SrMg₉Al₃ (C2/m) was studied in r²SCAN, where its interstitial electron count per f.u. equals 0.65.
Sr2MgGa (P4/mmm) was studied in r²SCAN, where its shear elastic modulus equals 17.2 GPa, its elastic modulus (E) equals 42.2 GPa, its lateral contraction ratio ν equals 0.23, its crystallographic density D_x equals 3.42 g/cm^3, its modulus of hydrostatic compression equals 25.9 GPa and its universal anisotropy index (5G_V/G_R + K_V/K_R − 6) equals 1.3.